LiSbO3 [R3c] / r²SCAN / volume of the unit cell (hexagonal axes, Z = 6): 306.9 Å³